Calculated properties

We ran r2SCAN on KTa(BO3)2 (R-3) and found that its net moment is 0.00 μB/formula unit.

When the Sr-Ni-Rh compound SrNi2Rh (R-3m) is calculated with r2SCAN, the magnetic moment per formula unit is 0.8 μB.

We ran r2SCAN on CeRuAsO (P4/nmm) and found that its total spin moment is 0.72 μB per formula unit.

When the titanium tantalum vanadium sulfide TiTa2VS8 (P2/m) is calculated with HSE06+D3(BJ) (remark: another spin order may be lower), the net moment is 1.87 μB/formula unit.

We ran PBE on the Ho-Au compound Ho2Au5 (P21/m) (remark: 4f moments left out) and found that its net magnetic moment is 0.00 μB per formula unit.

We ran PBEsol+U on iron(II) fluoride (P42/mnm) (remark: not the ground state) and found that its total magnetic moment is 4.00 μB per formula unit.

When Ag3ZnO4 (R-3m) is calculated with r2SCAN+rVV10, the total magnetic moment is 0.00 μB/formula unit.

We ran r2SCAN on the hafnium molybdenum carbide Hf15MoC16 (P63/mmc) and found that its total magnetic moment is 0.00 μB/formula unit.

When the nickel indium nitride Ni3InN (Cmcm) is calculated with r2SCAN, the total magnetic moment is 0.00 μB per formula unit.

When ReBeCN (P63mc) is calculated with r2SCAN, the net moment is 0.00 μB/formula unit.

We ran r2SCAN on the Th-Mn-Pt-Au compound ThMn7Pt23Au (Amm2) and found that its total spin moment is 32.74 μB per formula unit.

We ran r2SCAN+rVV10 on the rubidium palladium selenide Rb2PdSe2 (Immm) and found that its magnetic moment is 0.00 μB/formula unit.

We ran r2SCAN+rVV10 on La2YRhO6 (P21/c) and found that its net magnetic moment is 0.00 μB/formula unit.

When the strontium magnesium zinc phosphide SrMgZnP2 (P3m1) is calculated with r2SCAN+rVV10, the magnetic moment is 0.00 μB per formula unit.

We ran HSE06 on the barium copper sulfide BaCu3S3 (Cmcm) and found that its net magnetic moment is 0.00 μB/formula unit.

We ran r2SCAN+U on the gadolinium copper tantalum oxide Gd7Cu16TaO32 (P2) (remark: the magnetic order is undecided) and found that its net moment is 23.00 μB/formula unit.

When the zirconium gallium nitride Zr3GaN (Pm-3m) is calculated with r2SCAN, the total magnetic moment is 0.00 μB per formula unit.

When the rubidium sodium plutonium oxide RbNaPuO3 (P21/m) is calculated with r2SCAN, the net moment per formula unit is 0.00 μB.

When the scandium indium oxide ScIn3O6 (P2/c) is calculated with r2SCAN, the total magnetization per formula unit is 0.00 μ_B.

We ran r2SCAN+rVV10 on Tl2CdTe4 (I-4) and found that its total spin moment is 0.00 μB per formula unit.

When FeCoNi2Be6 (P4/mmm) is calculated with r2SCAN, the net magnetic moment is 0.00 μB per formula unit.

We ran r2SCAN+U on MgNiGa2Cr2O8 (C2) and found that its net moment is 0.00 μB/formula unit.

We ran PBEsol on NaY3CuAu3Si4 (P63/mmc) and found that its total magnetic moment is 0.00 μB per formula unit.

We ran PBE on the Fe-Co-Ni compound Fe3Co3Ni4 (P4mm) (remark: another spin order may be lower) and found that its net moment is 15.46 μB/formula unit.